First-principles data

Y6GaSb2 in P-62m was studied in r²SCAN, where its unit cell volume equals 252.4 Å³, its number of atoms in the cell equals 9 and its volume per atom equals 28.04 Å³.
Within PBEsol, Zn3Hg2STe4 in R3m is found to have a unit cell volume (hexagonal axes) of 860.0 Å³ and a number of formula units Z of 3.
Within vdW-DF2, B2 LaAg is found to have a unit cell volume (Z = 1) of 61.26 Å³.
SrSnS3 in P63/mmc was studied in PBEsol, where its unit cell volume (Z = 2) equals 242.6 Å³.
Hg2TeSe in Pmn21 was studied in BEEF-vdW, where its unit cell volume equals 284.5 Å³, its number of atoms in the cell equals 8 and its volume per atom equals 35.57 Å³.
Within PET-OMat-S (machine-learned potential), Sc6AlIn3N10 in Amm2 is found to have a unit cell volume of 470.3 Å³, a number of atoms in the cell of 40 and a volume per atom of 11.76 Å³.
Gd7Ir2Te2 in Imm2 was studied in r2SCAN+rVV10, where its unit cell volume (Z = 2) equals 602.6 Å³.
Within r²SCAN, LiBaIrH6 in F-43m is found to have a unit cell volume (Z = 4) of 456.8 Å³.
Within r²SCAN, NaNp2F7 in C2/m is found to have a unit cell volume of 319.2 Å³ and a number of formula units Z of 2.
Within LDA, TlAuI6 in C2/m (remark: doubtful: it relaxed to a cell whose proportions differ from the given one's by over 8%) is found to have a unit cell volume of 565.3 Å³ and a number of atoms in the cell of 16.
Within r²SCAN, Nb2MoAu in Fm-3m is found to have a unit cell volume of 276.7 Å³ and a number of formula units Z of 4.
Within r2SCAN+rVV10, KNa2Li2Bi4 in Cm is found to have a unit cell volume of 536.2 Å³, a number of formula units Z of 2 and a volume per atom of 29.79 Å³.